Simulation summary

With HSE06+SOC, we obtain for Bi2Cu2O2TeS in P4mm an undoped electrical conductivity over relaxation time at 300 K of 0.018 ×10¹⁸ per Ω m s, an undoped electrical conductivity over relaxation time at 600 K of 0.67 ×10¹⁸ per Ω m s and an undoped electrical conductivity over relaxation time at 900 K of 2.7 ×10¹⁸ per Ω m s.
With HSE06+SOC, we obtain for AgZnGaSe3 in Cm an intrinsic conductivity per unit relaxation time (σ/τ) along the best-conducting principal axis at T = 900 K of 0.0090 ×10¹⁸ per Ω m s, a σ<sub>2</sub>/τ (undoped, 900 K) of 0.0055 ×10¹⁸ per Ω m s and a lowest principal conductivity over scattering time at 900 K without doping of 0.0047 ×10¹⁸ per Ω m s.
Calculations on SiTe2 in I-42d with r2SCAN+SOC (remark: The undoped crystal's own electrons and holes change the coefficient by 10 μV/K or more up to 10¹⁸ per cm³ at 900 K, and the second set's often at heavier doping and lower temperature too. Those values hang on the gap, and on giving electrons and holes the same relaxation time. r2SCAN usually makes a gap too narrow. HSE06 gives these bands a gap of 1.35 eV) yield a conductivity-to-relaxation-time ratio (undoped, a direction, 600 K) of 0.00017 ×10¹⁸ per Ω m s, a conductivity-to-relaxation-time ratio (undoped, a direction, 900 K) of 0.0095 ×10¹⁸ per Ω m s, a σ<sub>cc</sub>/τ at zero doping and T = 600 K of 0.00023 ×10¹⁸ per Ω m s and a σ<sub>cc</sub>/τ at zero doping and T = 900 K of 0.011 ×10¹⁸ per Ω m s.
With HSE06+SOC, we obtain for ordered Bi<sub>2</sub>Se<sub>0.5</sub>S<sub>2.5</sub> in C2/m a lowest principal conductivity over scattering time at 300 K without doping of 0.00011 ×10¹⁸ per Ω m s, a lowest principal conductivity over scattering time at 600 K without doping of 0.023 ×10¹⁸ per Ω m s and a lowest principal conductivity over scattering time at 900 K without doping of 0.18 ×10¹⁸ per Ω m s.